Simulation summary

AlGa4Rh (I4/mcm)
functional: r²SCAN
EFG Vzz (Ga): -4.13 ×10²¹ V/m²
asymmetry parameter of the electric field gradient at Ga: 0.91
magnitude of the Ga quadrupole coupling constant: 17.1 MHz
highest zero-field quadrupole resonance frequency of the Ga nuclei: 9.66 MHz
EFG Vzz (Al): -5.04 ×10²¹ V/m²
asymmetry parameter of the electric field gradient at Al: 0.00

Fr2RbTlBr6 (Fm-3m)
functional: r2SCAN+rVV10
EFG Vzz (Fr): 0.00 ×10²¹ V/m²
EFG Vzz (Rb): 0.00 ×10²¹ V/m²
EFG Vzz (Tl): 0.00 ×10²¹ V/m²
EFG Vzz (Br): 25.9 ×10²¹ V/m²
asymmetry parameter of the electric field gradient at Br: 0.00
magnitude of the Br quadrupole coupling constant: 193 MHz

Co3Nb2Ge (P6_3/mmc)
functional: r²SCAN
EFG Vzz (Nb): -4.81 ×10²¹ V/m²
asymmetry parameter of the electric field gradient at Nb: 0.00
magnitude of the Nb quadrupole coupling constant: 37.2 MHz
highest zero-field quadrupole resonance frequency of the Nb nuclei: 6.20 MHz
EFG Vzz (Co): -3.19 ×10²¹ V/m²
asymmetry parameter of the electric field gradient at Co: 0.26

AlRu2Y2 (Cmce)
functional: r²SCAN
EFG Vzz (Y): -4.36 ×10²¹ V/m²
asymmetry parameter of the electric field gradient at Y: 0.36
EFG Vzz (Ru): -16.8 ×10²¹ V/m²
asymmetry parameter of the electric field gradient at Ru: 0.17
magnitude of the Ru quadrupole coupling constant: 187 MHz
highest zero-field quadrupole resonance frequency of the Ru nuclei: 55.7 MHz

CrFeNiO4 spinel (P4_122)
functional: r2SCAN+U
EFG Vzz (Cr): -0.71 ×10²¹ V/m²
asymmetry parameter of the electric field gradient at Cr: 0.54
magnitude of the Cr quadrupole coupling constant: 2.58 MHz
highest zero-field quadrupole resonance frequency of the Cr nuclei: 1.35 MHz

GdSb2 (Cmce)
functional: r2SCAN+rVV10
EFG Vzz (Gd): 4.48 ×10²¹ V/m²
asymmetry parameter of the electric field gradient at Gd: 0.59
magnitude of the Gd quadrupole coupling constant: 137 MHz
highest zero-field quadrupole resonance frequency of the Gd nuclei: 72.6 MHz

Sr2Pd3O8 (C2/m)
functional: r²SCAN
EFG Vzz (Sr): -9.81 ×10²¹ V/m²
asymmetry parameter of the electric field gradient at Sr: 0.08
magnitude of the Sr quadrupole coupling constant: 72.3 MHz
highest zero-field quadrupole resonance frequency of the Sr nuclei: 12.0 MHz

MoSi2-type PdTi2
functional: r²SCAN
EFG Vzz (Ti): 1.94 ×10²¹ V/m²
asymmetry parameter of the electric field gradient at Ti: 0.00
magnitude of the Ti quadrupole coupling constant: 11.6 MHz
highest zero-field quadrupole resonance frequency of the Ti nuclei: 2.48 MHz

AlW2Ge3 (P4mm)
functional: r²SCAN
EFG Vzz (Al): -1.62 ×10²¹ V/m²
asymmetry parameter of the electric field gradient at Al: 0.00
magnitude of the Al quadrupole coupling constant: 5.73 MHz
highest zero-field quadrupole resonance frequency of the Al nuclei: 1.72 MHz

MgIrPd2B (P4/mmm)
functional: r²SCAN
EFG Vzz (Mg): 0.87 ×10²¹ V/m²
asymmetry parameter of the electric field gradient at Mg: 0.00
magnitude of the Mg quadrupole coupling constant: 4.18 MHz
highest zero-field quadrupole resonance frequency of the Mg nuclei: 1.26 MHz

MnBPO6H2 (P3_221)
functional: r2SCAN+U
EFG Vzz (B): -0.35 ×10²¹ V/m²
asymmetry parameter of the electric field gradient at B: 0.83
magnitude of the B quadrupole coupling constant: 0.347 MHz
highest zero-field quadrupole resonance frequency of the B nuclei: 0.192 MHz
EFG Vzz (P): -2.13 ×10²¹ V/m²
asymmetry parameter of the electric field gradient at P: 0.58

Sc6MgAl2 (P42/mnm)
functional: r²SCAN
EFG Vzz (Mg): -1.82 ×10²¹ V/m²
asymmetry parameter of the electric field gradient at Mg: 0.41
magnitude of the Mg quadrupole coupling constant: 8.77 MHz
highest zero-field quadrupole resonance frequency of the Mg nuclei: 2.55 MHz
EFG Vzz (Al): -0.21 ×10²¹ V/m²
asymmetry parameter of the electric field gradient at Al: 0.41

C16H19NO3 (P-1)
functional: r2SCAN+rVV10
EFG Vzz (N): -13.1 ×10²¹ V/m²
asymmetry parameter of the electric field gradient at N: 0.63
magnitude of the N quadrupole coupling constant: 6.49 MHz
highest zero-field quadrupole resonance frequency of the N nuclei: 5.90 MHz

BaAu6Zn12 (R-3m)
functional: r²SCAN
EFG Vzz (Ba): 1.94 ×10²¹ V/m²
asymmetry parameter of the electric field gradient at Ba: 0.00
magnitude of the Ba quadrupole coupling constant: 11.1 MHz
highest zero-field quadrupole resonance frequency of the Ba nuclei: 5.53 MHz

VK2P2S7 (C2/m)
functional: r2SCAN+rVV10
EFG Vzz (K): 0.43 ×10²¹ V/m²
asymmetry parameter of the electric field gradient at K: 0.15
magnitude of the K quadrupole coupling constant: 0.620 MHz
highest zero-field quadrupole resonance frequency of the K nuclei: 0.311 MHz
EFG Vzz (V): -5.23 ×10²¹ V/m²
asymmetry parameter of the electric field gradient at V: 0.91

CuPbO2Cl (Cmcm)
functional: r2SCAN+U
EFG Vzz (Pb): -0.96 ×10²¹ V/m²
asymmetry parameter of the electric field gradient at Pb: 0.94
EFG Vzz (Cu): -12.5 ×10²¹ V/m²
asymmetry parameter of the electric field gradient at Cu: 0.09
magnitude of the Cu quadrupole coupling constant: 66.5 MHz
highest zero-field quadrupole resonance frequency of the Cu nuclei: 33.3 MHz

Au2PdRhSr8 (P2/m)
functional: r²SCAN
EFG Vzz (Rh): -1.58 ×10²¹ V/m²
EFG Vzz (Pd): -2.74 ×10²¹ V/m²
asymmetry parameter of the electric field gradient at Pd: 0.21
magnitude of the Pd quadrupole coupling constant: 43.8 MHz
highest zero-field quadrupole resonance frequency of the Pd nuclei: 13.0 MHz

BaAg3In2 (Cmcm)
functional: r²SCAN
EFG Vzz (Ba): 3.44 ×10²¹ V/m²
asymmetry parameter of the electric field gradient at Ba: 0.90
magnitude of the Ba quadrupole coupling constant: 19.6 MHz
highest zero-field quadrupole resonance frequency of the Ba nuclei: 11.1 MHz
EFG Vzz (In): 5.02 ×10²¹ V/m²
asymmetry parameter of the electric field gradient at In: 0.76

Ag2RhLa2 (C2/m)
functional: r²SCAN
EFG Vzz (Rh): -10.6 ×10²¹ V/m²
asymmetry parameter of the electric field gradient at Rh: 0.45

AlGa2Ir2NiZr3 (Amm2)
functional: r²SCAN
EFG Vzz (Ni): 3.06 ×10²¹ V/m²
asymmetry parameter of the electric field gradient at Ni: 0.41
magnitude of the Ni quadrupole coupling constant: 12.0 MHz
highest zero-field quadrupole resonance frequency of the Ni nuclei: 6.16 MHz
EFG Vzz (Ga): 2.87 ×10²¹ V/m²
asymmetry parameter of the electric field gradient at Ga: 0.96

PrPd3S4 (Pm-3n)
functional: r²SCAN
EFG Vzz (Pr): 0.00 ×10²¹ V/m²
EFG Vzz (S): -12.3 ×10²¹ V/m²
asymmetry parameter of the electric field gradient at S: 0.00
magnitude of the S quadrupole coupling constant: 20.7 MHz
highest zero-field quadrupole resonance frequency of the S nuclei: 10.3 MHz

InAu4Mg5 (P4/mmm)
functional: r²SCAN
EFG Vzz (In): -0.62 ×10²¹ V/m²
asymmetry parameter of the electric field gradient at In: 0.00
magnitude of the In quadrupole coupling constant: 11.5 MHz
highest zero-field quadrupole resonance frequency of the In nuclei: 1.91 MHz

MgLaSb2 (P4/nmm)
functional: r2SCAN+rVV10
EFG Vzz (La): -1.01 ×10²¹ V/m²
asymmetry parameter of the electric field gradient at La: 0.00
magnitude of the La quadrupole coupling constant: 5.05 MHz
highest zero-field quadrupole resonance frequency of the La nuclei: 1.08 MHz
EFG Vzz (Mg): -0.19 ×10²¹ V/m²
asymmetry parameter of the electric field gradient at Mg: 0.00

Zn3NiY3 (Imm2)
functional: r²SCAN
EFG Vzz (Ni): 5.46 ×10²¹ V/m²
asymmetry parameter of the electric field gradient at Ni: 0.50
magnitude of the Ni quadrupole coupling constant: 21.4 MHz
highest zero-field quadrupole resonance frequency of the Ni nuclei: 11.1 MHz

Rh5Zn2Sn (I4/mmm)
functional: r²SCAN
EFG Vzz (Zn): -0.27 ×10²¹ V/m²
asymmetry parameter of the electric field gradient at Zn: 0.00
magnitude of the Zn quadrupole coupling constant: 0.805 MHz
highest zero-field quadrupole resonance frequency of the Zn nuclei: 0.242 MHz
EFG Vzz (Sn): -2.35 ×10²¹ V/m²
asymmetry parameter of the electric field gradient at Sn: 0.00

Ca2Ir3Ga (R-3m)
functional: r²SCAN
EFG Vzz (Ca): -0.75 ×10²¹ V/m²
asymmetry parameter of the electric field gradient at Ca: 0.00
magnitude of the Ca quadrupole coupling constant: 0.743 MHz
highest zero-field quadrupole resonance frequency of the Ca nuclei: 0.159 MHz
EFG Vzz (Ga): -8.25 ×10²¹ V/m²
asymmetry parameter of the electric field gradient at Ga: 0.00

PdTaTi2 (P4/mmm)
functional: r²SCAN
EFG Vzz (Ti): 1.23 ×10²¹ V/m²
asymmetry parameter of the electric field gradient at Ti: 0.00
magnitude of the Ti quadrupole coupling constant: 7.34 MHz
highest zero-field quadrupole resonance frequency of the Ti nuclei: 1.57 MHz
EFG Vzz (Ta): 26.8 ×10²¹ V/m²
asymmetry parameter of the electric field gradient at Ta: 0.00

MoSnHfO6 (P4_2nm)
functional: r²SCAN
EFG Vzz (Hf): 17.6 ×10²¹ V/m²
asymmetry parameter of the electric field gradient at Hf: 0.06
magnitude of the Hf quadrupole coupling constant: 1438 MHz
highest zero-field quadrupole resonance frequency of the Hf nuclei: 308 MHz
EFG Vzz (Sn): 5.54 ×10²¹ V/m²
asymmetry parameter of the electric field gradient at Sn: 0.09

ScHf2Co (Pnma)
functional: r²SCAN
EFG Vzz (Sc): -2.13 ×10²¹ V/m²
asymmetry parameter of the electric field gradient at Sc: 0.63
magnitude of the Sc quadrupole coupling constant: 11.3 MHz
highest zero-field quadrupole resonance frequency of the Sc nuclei: 2.33 MHz
EFG Vzz (Hf): 15.9 ×10²¹ V/m²
asymmetry parameter of the electric field gradient at Hf: 0.68

AgRb3Te2 (R-3c)
functional: r2SCAN+rVV10
EFG Vzz (Rb): 3.18 ×10²¹ V/m²
asymmetry parameter of the electric field gradient at Rb: 0.33
magnitude of the Rb quadrupole coupling constant: 10.3 MHz
highest zero-field quadrupole resonance frequency of the Rb nuclei: 5.23 MHz
EFG Vzz (Ag): -21.2 ×10²¹ V/m²
asymmetry parameter of the electric field gradient at Ag: 0.00

In2ZnTe2S2 (C2)
functional: r2SCAN+rVV10
EFG Vzz (Zn): -1.69 ×10²¹ V/m²
asymmetry parameter of the electric field gradient at Zn: 0.48
magnitude of the Zn quadrupole coupling constant: 5.00 MHz
highest zero-field quadrupole resonance frequency of the Zn nuclei: 1.44 MHz
EFG Vzz (Te): -27.7 ×10²¹ V/m²
asymmetry parameter of the electric field gradient at Te: 0.46

CaNi2(P2O7)2 (P1)
functional: r2SCAN+U
EFG Vzz (Ca): 5.16 ×10²¹ V/m²
asymmetry parameter of the electric field gradient at Ca: 0.38
magnitude of the Ca quadrupole coupling constant: 5.09 MHz
highest zero-field quadrupole resonance frequency of the Ca nuclei: 1.08 MHz